DFT results

Calculations on GaAs, doped with 10^16.4 cm⁻³ Zn, grown at 675 °C with anion share 0.38 and 10^−1 bar of hydrogen, annealed at 400 °C with VASP (PBEsol with hybrid band edges) yield a log10 of the hole concentration in cm⁻³ of 16.39, a log10 of the solubility limit in cm⁻³ of 19.44 and a thermodynamic supersaturation of -1.14 eV.

With VASP (PBEsol with hybrid band edges), we obtain for 4H-SiC, doped with 10^17.7 cm⁻³ Al, grown at 2000 °C with anion share 0.5 and 10^−1 bar of hydrogen, annealed at 1200 °C (remark: hydrogen from H2 or its compound with the anion, whichever gives it the lower chemical potential) a log10 of the hole concentration in cm⁻³ of 15.65, a log10 of the compensating charge concentration in cm⁻³ of 14.91, a log10 of the solubility limit in cm⁻³ of 20.01 and a thermodynamic supersaturation of -1.61 eV.